First-principles data

Crystal	Space group	Method	Remark	Result
scheelite-type CaMoO4	-	PET-MAD (a learned potential that was trained on r²SCAN), at its own relaxed structure and not DFT's	-	unit-cell volume (Z = 4) 311.5 Å³
tetragonal double perovskite Sr2ZnWO6	-	HSE06	-	unit-cell volume (20 atoms) 249.8 Å³; volume per atom 12.49 Å³
AlB3As4	Imm2	GFN1-xTB (tight binding)	doubtful: it relaxed to a cell whose proportions differ from the given one's by over 8%	unit-cell volume 276.0 Å³; number of formula units Z 2
YFeRuAsP	C2	r2SCAN	-	unit-cell volume (Z = 2) 156.5 Å³
Ti3Nb2Sb	P-3c1	r2SCAN	-	unit-cell volume 431.5 Å³; number of formula units Z 4
RbAgSiCl6	P312	WC	-	unit-cell volume (Z = 1) 259.9 Å³
KCrF4	P-62m	r2SCAN	-	unit-cell volume 270.4 Å³; number of atoms in the cell 18
rock-salt ScSe	Fm-3m	r2SCAN	-	unit-cell volume 162.8 Å³; number of formula units Z 4
Y3Cd2Ag	P4/mmm	HSE06	-	unit-cell volume 154.1 Å³; number of formula units Z 1; volume per atom 25.69 Å³
Ti2MoVN4	P3m1	r2SCAN	-	unit-cell volume 76.54 Å³; number of formula units Z 1
GaOCl	P4/nmm	HSE06+D3	-	unit-cell volume 90.12 Å³; number of formula units Z 2
MnCuPt6	I4/mmm	SevenNet-l3i5 (machine-learned potential)	-	unit-cell volume (Z = 2) 240.7 Å³
VFe5Al2	R-3m	PBEsol	doubtful	unit-cell volume (hexagonal axes, 24 atoms) 266.0 Å³
C16H11ClO	P1	r²SCAN+rVV10	-	unit-cell volume 284.8 Å³; number of formula units Z 1; volume per atom 9.821 Å³
CaNiAgSi2	F222	r2SCAN	-	unit-cell volume (Z = 4) 340.9 Å³
C6H6AlIO2	P-1	SevenNet-0+D3(BJ) (machine-learned potential)	-	unit-cell volume 368.1 Å³; number of formula units Z 2